We ran SCAN on Al2 Ru1 (space group #139) and found that its unit cell volume is 81.92 Å³ and its number of formula units Z is 2.
When Ag1 Bi2 Ni1 (space group #164) is calculated with HSE, the volume of the conventional unit cell is 90.10 Å³ and the number of atoms in the cell is 4.
We ran MACE-MPA-0 (machine-learned potential) on Fe1 Mn1 Ni3 Pd3 (space group #10) and found that its unit cell volume (8 atoms) is 106.1 Å³.
When Ba3PtN (space group Pm-3m) is calculated with LAK, the unit cell volume is 163.3 Å³ and the number of atoms in the cell is 5.